First-principles data

RbAu3Se2 (P-3m1); DFT-r2SCAN; net moment 0.00 μB per formula unit
orthorhombic TiHfSc (Pmmn); DFT-r2SCAN; net moment 0.00 μB per formula unit
tetragonal VMgO2 (I41/amd); r²SCAN+U; net moment 0.00 μB per formula unit
tetragonal CrRb3Br6 (I4/mmm); DFT-r2SCAN (remark: another spin order may be lower); net moment 3.0 μB per formula unit